[DD-RSH-CAM] columbite-type MgNb2O6, point defect Nb_i: charge-state transition level (5+/4+) referenced to the VBM = 3.41 eV, charge-state transition level (5+/4+) under the CBM = 3.12 eV, charge-state transition level (3+/2+) referenced to the VBM = 3.95 eV, charge-state transition level (3+/2+) under the CBM = 2.58 eV
[r2SCAN with HSE06 band edges] double perovskite La2MgPtO6, point defect v_O, Wyck. 4e, frac. coords 0.34 0.21 0.04, defect's lowest-energy growth limit (remark: further charges may be stable): E_form (EF at midgap) = 1.75 eV
[r2SCAN] TaV4W(311) surface [F-43m], terminated by V over Ta and, on the other side, terminated by W over 3 V: average surface energy = 3.24 J/m2, average tensile surface stress (τ11 + τ22)/2 = 3.6 N/m
[r2SCAN+rVV10] La16VCu15Sb32 [I-42m]: calculated density = 7.43 g/cm^3, energy relative to competing phases = 11 meV atom⁻¹, cohesive energy = 4.34 eV per atom, Fermi-level density of states = 0.30 per eV per atom